Computed values

Ba₂CuWO₆ (I4/mmm) / GW (G0W0 from r²SCAN) / quasiparticle weight at valence top: 0.68 / quasiparticle weight at conduction bottom: 0.65
rhombohedral lanthanum oxyfluoride / GW (G0W0 from r²SCAN) / quasiparticle weight at valence top: 0.77 / quasiparticle weight at conduction bottom: 0.82
TiMnIrSi (F4̄3m) / GW (G0W0 from r²SCAN) / quasiparticle weight at valence top: 0.74 / quasiparticle weight at conduction bottom: 0.74
filled skutterudite ThOs₄As₁₂ / GW (G0W0 from r²SCAN) / quasiparticle weight at valence top: 0.78 / quasiparticle weight at conduction bottom: 0.76 / calculated band gap with spin-orbit coupling: 0.56 eV
Ga₂CrSbO₈ (Cmmm) / GW (G0W0 from r²SCAN) / quasiparticle weight at valence top: 0.69 / quasiparticle weight at conduction bottom: 0.67